* Zr5Ni4Al [P4/m], +1.6% uniaxial strain along [110], other dimensions held: MACE-MPA-0 (machine-learned potential) strain energy per atom 2.240 meV/atom, longitudinal stress in uniaxial tension (+) or compression (−) 2.548 GPa
* ordered Ti2Sn0.5Si0.5C [P-6m2], +1% uniaxial strain along [11-20], other dimensions held: MACE-MPA-0 (machine-learned potential) strain energy per atom 1.259 meV/atom, longitudinal stress in uniaxial tension (+) or compression (−) 2.844 GPa
* B2AsSb [R3m], -1.5% uniaxial strain along [1-100]: DFT-LDA strain energy per atom 2.930 meV/atom, longitudinal stress in uniaxial tension (+) or compression (−) -3.930 GPa
* InGa2B2Bi5 [R3m], +2.4% biaxial strain in the (0001) plane: DFT (PBEsol) (remark: doubtful) strain energy per atom 8.430 meV/atom